[PBEsol+DMFT] Tl2PdHg2Cl8 (C2/m, #12), calcium substitutional on thallium, 1/4 substitution: highest long-lived on-site d-electron moment in the paramagnetic (PM) phase = 0.677 μ_B, maximum equal-time d-shell moment = 0.862 μ_B
[PBEsol+DMFT] Ti4CoPt (P4/mmm): highest long-lived on-site d-electron moment in the paramagnetic (PM) phase = 0.348 μ_B, maximum equal-time d-shell moment = 1.647 μ_B, quasiparticle mass enhancement factor m*/mb = 1.349
[PBEsol+DMFT] FeGa5 (I4/mcm): highest long-lived on-site d-electron moment in the paramagnetic (PM) phase = 0.712 μ_B, maximum equal-time d-shell moment = 1.821 μ_B, quasiparticle mass enhancement factor m*/mb = 1.535
[PBEsol+DMFT] copper(II) metasilicate (Pmma, #51) (remark: not the ground state): highest long-lived on-site d-electron moment in the paramagnetic (PM) phase = 0.867 μ_B, maximum equal-time d-shell moment = 0.942 μ_B
[PBEsol+DMFT] CoInPd4 (Pm, #6): highest long-lived on-site d-electron moment in the paramagnetic (PM) phase = 1.875 μ_B, maximum equal-time d-shell moment = 1.974 μ_B
[PBEsol+DMFT] Ti2Se3 (R-3c, #167): highest long-lived on-site d-electron moment in the paramagnetic (PM) phase = 0.294 μ_B, maximum equal-time d-shell moment = 1.556 μ_B, quasiparticle mass enhancement factor m*/mb = 1.309
[PBEsol+DMFT] Mg2Y3CrS8 (R-3m, #166), arsenic substitutional on sulfur (next to 1 Mg and 3 Y), 1/16 substitution: highest long-lived on-site d-electron moment in the paramagnetic (PM) phase = 3.230 μ_B, maximum equal-time d-shell moment = 3.421 μ_B
[PBEsol+DMFT] MnFe4Co2Pd (I4/mmm, #139): highest long-lived on-site d-electron moment in the paramagnetic (PM) phase = 3.188 μ_B, maximum equal-time d-shell moment = 3.453 μ_B